First-principles data

Task: estimate the r2SCAN result for orthorhombic In3Sr [Pmmn, orthorhombic].
Answer: E_form -0.44 eV atom⁻¹

Q: What does r²SCAN+U+rVV10 give for NaTlV2Cl8 [R-3]?
A: The E_form is -1.46 eV atom⁻¹.

Q: What does r2SCAN give for trigonal GdLa2O3 [P-3m1, trigonal]?
A: The E_form is -3.04 eV atom⁻¹.

Q: What does r2SCAN give for tetragonal Sn6ScCa [P4/mmm, tetragonal]?
A: The E_form is -0.29 eV atom⁻¹.

Task: estimate the r2SCAN result for hexagonal NiCrP [P-62m, hexagonal].
Answer: E_form -0.59 eV atom⁻¹

Task: estimate the r²SCAN+U+rVV10 result for monoclinic FeCd2Rb3Cl9 [C2/m, monoclinic].
Answer: E_form -1.71 eV atom⁻¹

Q: What does r2SCAN give for orthorhombic Al5CuPtLa [Imm2, orthorhombic]?
A: The E_form is -0.69 eV atom⁻¹.

Q: What does r2SCAN give for trigonal ScBaLiF6 [P-31c, trigonal]?
A: The E_form is -3.99 eV atom⁻¹.